With r2SCAN+rVV10 with HSE06 band edges, we obtain for tetragonal Ca4P2O(110) grown on cubic BaSnO3(110), coincidence cell 2 a valence offset (film less substrate) of 3.00 eV and a conduction offset (film less substrate) of 2.46 eV.
With r2SCAN+rVV10 with HSE06 band edges, we obtain for cubic CaF2(110) grown on orthorhombic AlInN2(100) [wurtzite (11-20)] a valence offset (film less substrate) of -4.31 eV and a conduction offset (film less substrate) of 2.67 eV.